Y2MgNSe2F (P21/m)
functional: r2SCAN+rVV10
bulk modulus: 68 GPa

ullmannite-type NiSbSe
functional: DFT (r2SCAN)
bulk modulus: 95 GPa

ZnNi4O5 (Immm, orthorhombic)
functional: r2SCAN+U
bulk modulus: 209 GPa

LaNi (Cmcm, orthorhombic), NSP calculation
functional: DFT (r2SCAN)
bulk modulus: 54 GPa

Pt2AgIn (P4/mmm, tetragonal)
functional: PET-OMat-S (machine-learned potential)
bulk modulus: 151 GPa

Sr3Ca3Ag4 (Amm2, orthorhombic)
functional: DFT (r2SCAN)
bulk modulus: 29 GPa

palladium(II) selenate (C2/c, monoclinic)
functional: DFT (r2SCAN)
bulk modulus: 22 GPa

RbAuO2 (Cmcm, orthorhombic)
functional: DFT (r2SCAN)
bulk modulus: 33 GPa

Cu2RhSe4 (P2/m, monoclinic)
functional: DFT (r2SCAN)
bulk modulus: 77 GPa

K3NbTeS3 (Pnma, orthorhombic)
functional: r2SCAN+rVV10
bulk modulus: 17 GPa

Zn2Hg2Se3Te (P3m1, trigonal)
functional: Stillinger-Weber (force field)
bulk modulus: 58 GPa

Ca5TiSn4(BO3)10 (P-1, triclinic)
functional: DFT (r2SCAN)
bulk modulus: 129 GPa

Sr2CaMg6N6 (P-31m, trigonal)
functional: DFT (PBEsol)
bulk modulus: 102 GPa

In3Ga3S3Te2Se (P31m)
functional: PBEsol+D3(BJ)
bulk modulus: 35 GPa

BaSrZn2 (Pmc21, orthorhombic)
functional: DFT (r2SCAN)
bulk modulus: 23 GPa

V3Rh5 (Amm2, orthorhombic)
functional: DFT (r2SCAN)
bulk modulus: 253 GPa

Sr3Ca2YTe6 (C2/m, monoclinic)
functional: r2SCAN+rVV10
bulk modulus: 43 GPa

BaNiCu2 (R3m, rhombohedral)
functional: DFT (r2SCAN)
bulk modulus: 64 GPa

HfTi3Ir4GeSb3 (P-4m2, tetragonal)
functional: DFT (r2SCAN)
bulk modulus: 170 GPa

RbLuSb2O7 (Ima2, orthorhombic)
functional: DFT (r2SCAN)
bulk modulus: 145 GPa

ScSbO3 (R3m)
functional: PET-OMat-S (machine-learned potential)
bulk modulus: 84 GPa

Mo2Zn (P21/m)
functional: DFT (r2SCAN)
bulk modulus: 198 GPa

TiMo2Au (P4/mmm, tetragonal)
functional: DFT (r2SCAN)
bulk modulus: 204 GPa

BiVF6 (R-3, rhombohedral)
functional: SevenNet-l3i5 (machine-learned potential)
bulk modulus: 6 GPa

TaMo6Cr (C2/m, monoclinic), C2/m ordered phase
functional: MACE-MPA-0 (machine-learned potential)
bulk modulus: 294 GPa

Ni3AuSn6 (R-3m, rhombohedral)
functional: DFT (r2SCAN)
bulk modulus: 96 GPa

SrCuTeO6 (P312, trigonal)
functional: DFT (r2SCAN)
bulk modulus: 99 GPa

Ti2NiGa (P4/mmm)
functional: MACE-MPA-0 (machine-learned potential)
bulk modulus: 130 GPa

Ca2Mg(CO3)3 (P31c, trigonal)
functional: DFT (r2SCAN)
bulk modulus: 92 GPa

CoRhSb2 (P-3m1, trigonal)
functional: DFT (r2SCAN)
bulk modulus: 126 GPa

Na2FeAlMo2O10 (P1, triclinic)
functional: r2SCAN+U
bulk modulus: 74 GPa

PrPd2Ga (Pnma, orthorhombic)
functional: DFT (r2SCAN)
bulk modulus: 107 GPa